CsTlCl₂ (No. 160) by HLE16 -> theoretical widest gap near the Fermi level 5.422 eV, theoretical gap between filled and empty levels 5.422 eV